Calculated properties

GaLu5S9 [P-1], vacant gallium site
functional: r2SCAN with HSE06 band edges
remark: further charges may be stable
zero-phonon line for electron capture in charge state +1: 1.40 eV
reorganisation energy λ for electron capture by a centre of charge +1: 1.37 eV

PtO2N2 [R-3m], carbon atom occupying an oxygen lattice site
functional: r2SCAN+rVV10 with HSE06 band edges
remark: further charges may be stable
ZPL (h⁺ capture at q = -1): 2.34 eV
lattice relaxation energy for hole capture by the -1 charge state: 0.49 eV
mean energy of the phonons coupled to hole capture by a centre of charge -1: 62 meV
Huang–Rhys factor S (lower bound, hole capture, q = -1): 7.9
classical barrier for nonradiative hole capture in charge state -1: 1.75 eV
luminescence band maximum for radiative capture of a hole by the defect with charge -1: 1.85 eV

GeSb4S7 [P21/m], Te on Sb's site, site 2e at 0.42 0.25 0.88
functional: r2SCAN+rVV10 with HSE06 band edges
ZPL (h⁺ capture at q = -1): 1.04 eV
lattice relaxation energy for hole capture by the -1 charge state: 0.72 eV
mean energy of the phonons coupled to hole capture by a centre of charge -1: 12 meV
Huang–Rhys factor S (lower bound, hole capture, q = -1): 59.3
classical barrier for nonradiative hole capture in charge state -1: 0.04 eV

Al5As3S3 [Pmm2], vacant sulfur site, Wyckoff site 2h, x = 0.5, y = 0.34, z = 0.27
functional: r2SCAN with HSE06 band edges
ZPL (h⁺ capture at q = -1): 1.65 eV
lattice relaxation energy for hole capture by the -1 charge state: 0.48 eV
mean energy of the phonons coupled to hole capture by a centre of charge -1: 29 meV
classical barrier for nonradiative hole capture in charge state -1: 0.73 eV
luminescence band maximum for radiative capture of a hole by the defect with charge -1: 1.18 eV
emission linewidth at 300 K for hole capture by the -1 charge state: 0.39 eV

β-LiAsSe2, vacant lithium site
functional: r2SCAN with HSE06 band edges
remark: further charges may be stable
zero-phonon line for electron capture in charge state 0: 0.93 eV
reorganisation energy λ for electron capture by a centre of charge 0: 0.50 eV
mean phonon energy ħω for electron capture at q = 0: 21 meV
lower bound on the Huang–Rhys factor S for electron capture in charge state 0: 24.0
classical electron capture barrier ΔEb (initial charge 0): 0.09 eV
luminescence peak if a centre of charge 0 captures an electron radiatively: 0.42 eV

ScTeO3F [Pnna], vanadium atom occupying a scandium lattice site, 4d site at (0.07, 0.25, 0.25)
functional: r2SCAN with HSE06 band edges
zero-phonon line for electron capture in charge state +1: 2.86 eV
reorganisation energy λ for electron capture by a centre of charge +1: 1.23 eV
mean phonon energy ħω for electron capture at q = +1: 74 meV
lower bound on the Huang–Rhys factor S for electron capture in charge state +1: 16.6
luminescence peak if a centre of charge +1 captures an electron radiatively: 1.63 eV

anti-CdCl2-type cesium oxide, strontium atom occupying a cesium lattice site
functional: r2SCAN+rVV10 with HSE06 band edges
ZPL (h⁺ capture at q = 0): 1.73 eV
lattice relaxation energy for hole capture by the 0 charge state: 0.50 eV
mean energy of the phonons coupled to hole capture by a centre of charge 0: 23 meV
classical barrier for nonradiative hole capture in charge state 0: 0.75 eV
luminescence band maximum for radiative capture of a hole by the defect with charge 0: 1.23 eV
emission linewidth at 300 K for hole capture by the 0 charge state: 0.39 eV

low-temperature monoclinic bismuth phosphate, sulfur atom occupying an oxygen lattice site, Wyck. 4e, frac. coords [0.18, 0.51, 0.24]
functional: r2SCAN with HSE06 band edges
remark: further charges may be stable
zero-phonon line for electron capture in charge state +2: 3.62 eV
reorganisation energy λ for electron capture by a centre of charge +2: 2.94 eV
mean phonon energy ħω for electron capture at q = +2: 50 meV
lower bound on the Huang–Rhys factor S for electron capture in charge state +2: 58.9
classical electron capture barrier ΔEb (initial charge +2): 0.04 eV

SrGa2O4 [P21/c], Ga on Sr's site, site 4e at 0.22 0.61 0.23
functional: r2SCAN with HSE06 band edges
ZPL (h⁺ capture at q = 0): 2.79 eV
lattice relaxation energy for hole capture by the 0 charge state: 1.49 eV
mean energy of the phonons coupled to hole capture by a centre of charge 0: 44 meV
luminescence band maximum for radiative capture of a hole by the defect with charge 0: 1.30 eV
emission linewidth at 300 K for hole capture by the 0 charge state: 0.73 eV

Ca4SrO5 [C2/m], vacant calcium site, Wyckoff 4i, at 0.4 0 0.6 in direct coordinates
functional: r2SCAN with HSE06 band edges
zero-phonon line for electron capture in charge state -1: 3.70 eV
reorganisation energy λ for electron capture by a centre of charge -1: 0.91 eV
mean phonon energy ħω for electron capture at q = -1: 49 meV
lower bound on the Huang–Rhys factor S for electron capture in charge state -1: 18.7
classical electron capture barrier ΔEb (initial charge -1): 2.14 eV
luminescence peak if a centre of charge -1 captures an electron radiatively: 2.79 eV

LuTlTe2 [R-3m], iron atom occupying a lutetium lattice site
functional: r2SCAN+rVV10 with HSE06 band edges
remark: further charges may be stable
ZPL (h⁺ capture at q = -2): 0.62 eV
lattice relaxation energy for hole capture by the -2 charge state: 0.87 eV

scheelite-type scandium vanadate, oxygen self-interstitial
functional: r2SCAN with HSE06 band edges
ZPL (h⁺ capture at q = -2): 2.19 eV
lattice relaxation energy for hole capture by the -2 charge state: 1.17 eV
mean energy of the phonons coupled to hole capture by a centre of charge -2: 40 meV
Huang–Rhys factor S (lower bound, hole capture, q = -2): 29.3
classical barrier for nonradiative hole capture in charge state -2: 0.22 eV
luminescence band maximum for radiative capture of a hole by the defect with charge -2: 1.02 eV